DFT results

formula  space group  system  theory  remark  result  lab value
WNiCoCu  No. 216  constrained to the WRhCoCu lattice  PBEsol+DMFT  -  electronic heat capacity coefficient 21.820 mJ/(mol K²)  -
Rb₃K₂AuBi₂  No. 166  -  r²SCAN+rVV10  -  vibrational entropy at 50 K 118.4 J/(mol K); vibrational entropy at 100 K 232.0 J/(mol K); vibrational entropy at 200 K 362.4 J/(mol K); vibrational entropy at 298 K 440.8 J/(mol K); vibrational entropy at 600 K 579.2 J/(mol K); vibrational entropy at 1000 K 680.8 J/(mol K)  -
Ba2PtNiS6  Fm-3m  at 2 GPa  PBEsol+DMFT  -  electronic heat capacity coefficient 27.16 mJ/(mol K²)  -
Ba₂CoMoO₆  No. 225  -  r²SCAN+U  -  vibrational entropy at 50 K 17 J/(mol K); vibrational entropy at 100 K 63 J/(mol K); vibrational entropy at 200 K 156 J/(mol K); vibrational entropy at 298 K 231 J/(mol K); vibrational entropy at 600 K 386 J/(mol K); vibrational entropy at 1000 K 509 J/(mol K)  -
Ti₃Zn₂Ga₄  No. 12  -  r2SCAN meta-GGA  -  energy above hull (E_hull) 66 meV/atom; cohesive energy Ec 3.54 eV/atom; density of states at the Fermi level 0.33 per eV per atom; bare linear specific-heat coefficient γb 6.93 mJ/(mol K²); ρ 6.72 g/cc  -
RhIrCu  No. 186  -  r2SCAN meta-GGA  -  energy above hull (E_hull) 81 meV/atom; cohesive energy Ec 5.42 eV/atom; density of states at the Fermi level 0.83 per eV per atom; bare linear specific-heat coefficient γb 5.85 mJ/(mol K²); ρ 14.88 g/cc; formation energy per atom including spin-orbit coupling 0.054 eV/atom  -
Ni₃B (trinickel boride)  No. 121  -  PBEsol+DMFT  -  electronic heat capacity coefficient 8.288 mJ/(mol K²)  Ni3B (Pnma): Sommerfeld coefficient = 11.2 mJ/(mol K²) (single crystal)
La₈Bi₅Te  No. 82  -  r²SCAN+rVV10  -  energy above hull (E_hull) 44 meV/atom; cohesive energy Ec 4.70 eV/atom; density of states at the Fermi level 0.97 per eV per atom; bare linear specific-heat coefficient γb 31.9 mJ/(mol K²); ρ 8.05 g/cc; formation energy per atom including spin-orbit coupling -1.175 eV/atom  -
FeMn₄Ni₄  No. 139  -  PBEsol+DMFT  not the ground state  electronic heat capacity coefficient 61.128 mJ/(mol K²)  -
Ca3La  R-3m  -  r2SCAN meta-GGA  -  energy above hull (E_hull) 30 meV/atom; cohesive energy Ec 2.52 eV/atom; density of states at the Fermi level 0.92 per eV per atom; bare linear specific-heat coefficient γb 8.64 mJ/(mol K²); ρ 2.56 g/cc  -
VNi2Ga  I4/mmm  (100) surface, 5.9 Å film  PBEsol+DMFT  -  electronic heat capacity coefficient 22.468 mJ/(mol K²)  -
La₂ZnGa₃  No. 69  -  r2SCAN meta-GGA  -  energy above hull (E_hull) 17 meV/atom; cohesive energy Ec 3.68 eV/atom; density of states at the Fermi level 0.55 per eV per atom; bare linear specific-heat coefficient γb 7.86 mJ/(mol K²); ρ 6.39 g/cc  -
Sc2Ir12B7  P-6  -  r2SCAN meta-GGA  -  energy above hull (E_hull) 72 meV/atom; cohesive energy Ec 6.97 eV/atom; density of states at the Fermi level 0.37 per eV per atom; bare linear specific-heat coefficient γb 18.1 mJ/(mol K²); ρ 15.8 g/cc; formation energy per atom including spin-orbit coupling -0.436 eV/atom  -
Th₇Te₁₂  No. 174  -  r²SCAN+rVV10  -  energy above hull (E_hull) 0.0 meV/atom; cohesive energy Ec 5.38 eV/atom; density of states at the Fermi level 0.28 per eV per atom; bare linear specific-heat coefficient γb 12.3 mJ/(mol K²); ρ 8.86 g/cc; formation energy per atom including spin-orbit coupling -1.452 eV/atom  -
Nb₃Ru₄In  No. 166  -  r2SCAN meta-GGA  -  energy above hull (E_hull) 40 meV/atom; cohesive energy Ec 6.16 eV/atom; density of states at the Fermi level 0.85 per eV per atom; bare linear specific-heat coefficient γb 16.08 mJ/(mol K²); ρ 10.41 g/cc  -
Rh2CrSi  I4/mmm  -  r2SCAN meta-GGA  -  energy above hull (E_hull) 0.0 meV/atom; cohesive energy Ec 5.34 eV/atom; density of states at the Fermi level 0.38 per eV per atom; bare linear specific-heat coefficient γb 3.64 mJ/(mol K²); ρ 9.10 g/cc  -
CaPdGa₂Al₄  No. 123  -  r2SCAN meta-GGA  -  energy above hull (E_hull) 0.0 meV/atom; cohesive energy Ec 3.83 eV/atom; density of states at the Fermi level 0.28 per eV per atom; bare linear specific-heat coefficient γb 5.20 mJ/(mol K²); ρ 4.41 g/cc  -
LaPtSb  F-43m  -  DFT (PBEsol)  -  softest optical mode frequency at q = 0 (negative if unstable) 92.22 cm-1; linear CTE α_avg (300 K) 12.02 ppm/K; Grüneisen parameter at 300 K 2.230; CP(T = 300 K) 74.79 J/(mol K); S(298.15 K) 133.77 J/(mol K)  -
Zr₂Ni₄GaSb  No. 164  -  PBEsol+DMFT  -  electronic heat capacity coefficient 12.208 mJ/(mol K²)  -
YFeC₂  No. 9  -  PBEsol+DMFT  -  electronic heat capacity coefficient 10.100 mJ/(mol K²)  -
Y₃Cu₂Au  No. 164  -  r2SCAN meta-GGA  -  energy above hull (E_hull) 28 meV/atom; cohesive energy Ec 4.38 eV/atom; density of states at the Fermi level 0.50 per eV per atom; bare linear specific-heat coefficient γb 7.02 mJ/(mol K²); ρ 7.56 g/cc; formation energy per atom including spin-orbit coupling -0.466 eV/atom  -
MgTi₂C  No. 160  (112̄0) surface plane, slab thickness = 4.6 Å  PBEsol+DMFT  -  electronic heat capacity coefficient 11.844 mJ/(mol K²)  -
MnCo₃  No. 194  (0001) biaxial strain, ε = +1%  PBEsol+DMFT  -  electronic heat capacity coefficient 35.372 mJ/(mol K²)  -
MgLaNi2P2  P-3m1  -1.5% biaxial strain in the (11-20) plane  PBEsol+DMFT  -  electronic heat capacity coefficient 7.830 mJ/(mol K²)  -
Mo2Pt2Se5Te3  P3m1  -  PBEsol+DMFT  -  electronic heat capacity coefficient 19.13 mJ/(mol K²)  -
HfAuAl  No. 216  -  DFT (PBEsol)  -  softest optical mode frequency at q = 0 (negative if unstable) 163.2 cm-1; linear CTE α_avg (300 K) 7.264 ppm/K; Grüneisen parameter at 300 K 1.530; CP(T = 300 K) 70.71 J/(mol K); S(298.15 K) 100.50 J/(mol K); ne − no 0.000  -
TaCo₃Ga₂  No. 164  -  r2SCAN meta-GGA  -  energy above hull (E_hull) 34 meV/atom; cohesive energy Ec 4.91 eV/atom; density of states at the Fermi level 0.22 per eV per atom; bare linear specific-heat coefficient γb 3.06 mJ/(mol K²); ρ 11 g/cc; formation energy per atom including spin-orbit coupling -0.277 eV/atom  -
Pd₅Al with platinum occupying 6 out of 20 palladium sites and gallium occupying 1 out of 4 aluminum sites  -  -  r2SCAN meta-GGA  -  excess volume relative to the pure elements -3.93 %; formation enthalpy ΔHf -0.4578 eV/atom; E(compound) − E(competing phases) -0.0086 eV/atom  -
BiU3N4  P4/mmm  -  r2SCAN meta-GGA  -  energy above hull (E_hull) 0.0 meV/atom; cohesive energy Ec 6.23 eV/atom; density of states at the Fermi level 0.33 per eV per atom; bare linear specific-heat coefficient γb 6.16 mJ/(mol K²); ρ 11.94 g/cc; formation energy per atom including spin-orbit coupling -1.564 eV/atom  -
K₆CdF₈  No. 225  -  r2SCAN meta-GGA  -  vibrational entropy at 50 K 45 J/(mol K); vibrational entropy at 100 K 156 J/(mol K); vibrational entropy at 200 K 350 J/(mol K); vibrational entropy at 298 K 484 J/(mol K); vibrational entropy at 600 K 735 J/(mol K); vibrational entropy at 1000 K 926 J/(mol K)  -
Pd₂₀Sb₇ with 3 of 7 Sb atoms replaced by Al  -  -  r2SCAN meta-GGA  -  excess volume relative to the pure elements -10.2 %; formation enthalpy ΔHf -0.533 eV/atom; E(compound) − E(competing phases) 0.013 eV/atom  -
Y₂ZnFe₃  No. 166  -  PBEsol+DMFT  -  electronic heat capacity coefficient 72.72 mJ/(mol K²)  -